compound, symmetry, method, result, experiment
Fd3̄m Si (100) on an I4̄2d CuAlTe₂ (001) substrate, -, r²SCAN+rVV10, shortest interfacial contact distance 2.32 angstrom, -
K₂SbBr₅, C2, DFT-LDA, hole effective mass (harmonic mean over directions) 1.325 m_e, -
Cs2LiRuCl6, P-3m1, r²SCAN+rVV10, separation of the two highest valence bands in the VBM spin channel 0.00 eV, -
V5W2, R-3m, AM05, N(E) within ~0.2 eV of E_F 1.236 states/eV per atom, -
molybdenum trioxide (MoO₃), P4/ncc, HSE, E_f -1.85 eV/atom, "MoO3 (molybdite, Pnma): formation enthalpy -745.2 kJ/mol (298 K)"
tristrontium aluminate (Sr₃Al₂O₆), Cm, r²SCAN, rigidity modulus 27 GPa; E 71 GPa, -
CrMnCoGa, F4̄3m, r²SCAN, bare intraband plasma frequency ħω_p 4.32 eV; first (lowest) plasmon energy 5.67 eV; solar absorptance α_s (opaque) 51 %; T_lum (film thickness 10 nm) 21 %; average imaginary part of the interband relative permittivity (800–2500 nm) 8.7, -
Sr₂AuBi₂, C2/m, r²SCAN+rVV10, number of electrons in occupied 5d states per Au atom 9.8; centre of gravity of the occupied Au 5d states with respect to the Fermi energy -4.81 eV; number of electrons in occupied 6s states per Bi atom 1.9; centre of gravity of the occupied Bi 6s states with respect to the Fermi energy -10.94 eV; number of electrons in occupied 6p states per Bi atom 4.3; centre of gravity of the occupied Bi 6p states with respect to the Fermi energy -2.27 eV, -
zinc chromite (ZnCr₂O₄), P1, r²SCAN+U, distance to the convex hull 54 meV/atom; calculated density 5.34 g/cm³, "ZnCr2O4 (Fd-3m): density 5290 kg/m³, or 5.29 g/cm³"
LiSrBrCl₂, P2₁/m, r²SCAN+rVV10, number of electrons in occupied 4p states per Br atom 5.8; occupied Br 4p band center relative to the valence band maximum -0.91 eV; number of electrons in occupied 3p states per Cl atom 5.8; occupied Cl 3p band center relative to the valence band maximum -1.32 eV, -
ZrNbCu, P4/nmm, r²SCAN, electronic DOS at the Fermi energy 0.84 per eV per atom, -
Cd₂OS, P3m1, r²SCAN, E_f -0.89 eV/atom, -